{"formula": "La5AgTe4", "sg": "#71", "xc": "r²SCAN+rVV10", "elastic stiffness C44 [GPa]": 13.2, "elastic stiffness C55 [GPa]": 55.7, "elastic stiffness C66 [GPa]": 13.8}
{"formula": "NiTa2F12", "sg": "P-1", "xc": "r²SCAN+U+rVV10", "elastic stiffness C44 [GPa]": 21.3, "elastic stiffness C55 [GPa]": 23.0, "elastic stiffness C66 [GPa]": 18.9, "elastic stiffness C14 [GPa]": -4.3, "elastic stiffness C15 [GPa]": -3.4, "elastic stiffness C16 [GPa]": 2.3}
{"formula": "α-zirconium diantimonide", "xc": "r²SCAN", "elastic stiffness C11 [GPa]": 155, "elastic stiffness C12 [GPa]": 50.3, "elastic stiffness C13 [GPa]": 53.7, "elastic stiffness C22 [GPa]": 156, "elastic stiffness C23 [GPa]": 57.6, "elastic stiffness C33 [GPa]": 142}
{"formula": "Mo2Co5Ir", "sg": "#38", "xc": "r²SCAN", "elastic stiffness C11 [GPa]": 439, "elastic stiffness C12 [GPa]": 122, "elastic stiffness C13 [GPa]": 122, "elastic stiffness C22 [GPa]": 393, "elastic stiffness C23 [GPa]": 183, "elastic stiffness C33 [GPa]": 459}
{"formula": "Hf2Ti3TaN6", "sg": "#12", "xc": "r²SCAN", "elastic stiffness C44 [GPa]": 203, "elastic stiffness C55 [GPa]": 192, "elastic stiffness C66 [GPa]": 161, "elastic stiffness C15 [GPa]": -47.4, "elastic stiffness C25 [GPa]": 28.3, "elastic stiffness C35 [GPa]": -1.3}
{"formula": "EuHg2", "sg": "#191", "xc": "r²SCAN", "elastic stiffness C11 [GPa]": 96.5, "elastic stiffness C12 [GPa]": 47.9, "elastic stiffness C13 [GPa]": 24.1, "elastic stiffness C33 [GPa]": 40.9, "elastic stiffness C44 [GPa]": 10.8}
{"formula": "Rb6InP3S14", "sg": "#15", "xc": "r²SCAN+rVV10", "elastic stiffness C11 [GPa]": 32.2, "elastic stiffness C12 [GPa]": 11.6, "elastic stiffness C13 [GPa]": 14.3, "elastic stiffness C22 [GPa]": 31.0, "elastic stiffness C23 [GPa]": 11.7, "elastic stiffness C33 [GPa]": 32.9}
{"formula": "Mo3P (trimolybdenum phosphide)", "sg": "#121", "xc": "r²SCAN", "elastic stiffness C11 [GPa]": 395, "elastic stiffness C12 [GPa]": 217, "elastic stiffness C13 [GPa]": 192, "elastic stiffness C33 [GPa]": 437, "elastic stiffness C44 [GPa]": 98.1, "elastic stiffness C66 [GPa]": 136}